Calculated properties

## VOBr (R-3m)
r2SCAN+rVV10 results
unit cell volume (hexagonal axes): 286.9 Å³
number of formula units Z: 6
volume per atom: 15.94 Å³

## rhombohedral KNbO<sub>3</sub> (R3m, No. 160)
DFT-PBEsol results
unit cell volume (hexagonal axes, Z = 3): 192.5 Å³

## L12 GeNi<sub>3</sub> (Pm-3m, No. 221)
DFT-PBEsol results
conventional cell volume (Z = 1): 43.83 Å³

## Na10In2Se7S (Pm)
MACE-MPA-0 (machine-learned potential) results
cell volume V: 535.7 Å³
number of formula units Z: 1

## In<sub>3</sub>SSe<sub>2</sub> (Cm, No. 8)
PBE+D3(BJ) results
volume of the unit cell: 680.6 Å³
number of atoms in the cell: 24

## MnO<sub>4</sub>PbSi (Pnma, No. 62)
PBE+U results
cell volume (28 atoms): 410.5 Å³
volume per atom: 14.66 Å³

## Sr2Ir4ZnGa3 (P-4m2)
DFT (r2SCAN) results
cell volume: 189.1 Å³
number of atoms in the cell: 10
volume per atom: 18.91 Å³

## As<sub>2</sub>S<sub>3</sub>Sb<sub>4</sub> (C2/m, No. 12)
DFT-PBEsol results
cell volume V (Z = 2): 447.1 Å³

## RbNbO3 (P4mm)
r2SCAN+rVV10 results
unit-cell volume: 68.00 Å³
number of atoms in the cell: 5

## O<sub>3</sub>Sc<sub>2</sub> (R-3c, No. 167)
hybrid DFT (HSE06) results
unit cell volume (hexagonal axes, Z = 6): 348.9 Å³

## CdHgPb<sub>4</sub>S<sub>4</sub>Se<sub>2</sub> (P1, No. 1)
hybrid DFT (HSE06) results
unit cell volume (12 atoms): 330.4 Å³

## AlCuO<sub>2</sub> (R-3m, No. 166)
SevenNet-l3i5 (machine-learned potential) results
conventional cell volume (hexagonal axes, 12 atoms): 117.3 Å³